r2SCAN gives tetragonal Ca<sub>2</sub>AgAu<sub>4</sub>Zn<sub>3</sub> [P-4m2, #115] a calcium electric field gradient (V<sub>zz</sub>) of 1.39 ×10²¹ V/m², a (V<sub>xx</sub> − V<sub>yy</sub>)/V<sub>zz</sub> at the Ca site of 0.20, an abs(C<sub>Q</sub>) for Ca of 1.37 MHz, a highest NQR transition frequency for Ca of 0.292 MHz, a silver electric field gradient (V<sub>zz</sub>) of -0.49 ×10²¹ V/m² and a (V<sub>xx</sub> − V<sub>yy</sub>)/V<sub>zz</sub> at the Ag site of 0.00. r2SCAN predicts that CaSc2Ga3 [P4/mmm] has a Ca 3d partial density of states at the Fermi level per eV per Ca atom of 0.47, a Sc 3d partial density of states at the Fermi level per eV per Sc atom of 0.88, a Ga 4s partial density of states at the Fermi level per eV per Ga atom of 0.049 and a Ga 4p partial density of states at the Fermi level per eV per Ga atom of 0.26. r²SCAN+rVV10 gives Ba3Se4I2 [C2/c] an E<sub>f</sub> of -1.80 eV per atom. HSE06 + SOC gives electrons in Bi2Cu2O2TeSe [P4mm] a thermopower at 600 K for a doping level of 1e+18 cm⁻³ of -42 μV K⁻¹, a thermopower at 600 K for a doping level of 1e+19 cm⁻³ of -172 μV K⁻¹ and a thermopower at 600 K for a doping level of 1e+20 cm⁻³ of -110 μV K⁻¹. r²SCAN + SOC predicts that mobile holes (h⁺) in tetragonal Zr<sub>3</sub>Pd<sub>4</sub>Bi<sub>4</sub> [I-42m, #121] (remark: The undoped crystal's own electrons and holes change the coefficient by 10 μV/K or more up to 10¹⁹ per cm³ at 600 K and up to 10²⁰ at 900 K, and the second set's often at heavier doping and lower temperature too. Those values, of which some even have their sign reversed, hang on the gap, and on giving electrons and holes the same relaxation time. HSE06 gives these bands a gap of 0.54 eV) has a largest ratio of power factor to scattering time at 300 K with a thermopower of at least 100 μV/K in magnitude of 11 ×10¹⁰ W/(m K² s). rev-vdW-DF2 predicts that In2PtAg [P4/mmm] (remark: doubtful: it includes the strain energy of another functional's geometry) has an E<sub>f</sub> of -0.13 eV per atom. HSEsol predicts that trigonal Cd<sub>2</sub>Zn<sub>4</sub>SeTe<sub>5</sub> [P3m1, #156] has a calculated lowest direct bandgap of 1.080 eV. HSE06 gives the (31-1) surface of Ca2Ge3O8 [C2/m] (ending in 2 O over Ge, from the bulk band edges) a surface ionisation energy of 7.94 eV. r2SCAN gives FeAlO4 [P21/c] (remark: not the ground state) a mass per unit volume of 4.539 g/cm^3, an average nearest-neighbor distance of 1.829 Å, a lattice parameter along the a axis of 5.217 Å, a b-axis lattice constant of 4.353 Å, a c lattice constant of 5.219 Å and a lattice angle β of the conventional cell of 115.0 degrees. HSE06 + SOC predicts that negative charge carriers (e⁻) in orthorhombic CdSiAsP [I2<sub>1</sub>2<sub>1</sub>2<sub>1</sub>, #24] has a thermopower at 900 K for a doping level of 1e+18 cm⁻³ of -583 μV K⁻¹, a thermopower at 900 K for a doping level of 1e+19 cm⁻³ of -388 μV K⁻¹, a thermopower at 900 K for a doping level of 1e+20 cm⁻³ of -215 μV K⁻¹ and a thermopower at 900 K for a doping level of 1e+21 cm⁻³ of -103 μV K⁻¹. CCSD(T) embedded in RPA+ predicts that H hopping between interstitial positions in rhombohedral lanthanum aluminum oxide (q = -1) (remark: this method missed its lab check) has an activation energy for migration in the (0 0 1) plane of 1.17 eV. r²SCAN0 gives orthorhombic AgCd<sub>2</sub>GaS<sub>4</sub> [Pmn2<sub>1</sub>, #31] (on the r2SCAN structure) a calculated band gap E<sub>g</sub> of 3.16 eV. Experiment gives it an optical gap of 2.15 eV (orthorhombic, 300 K).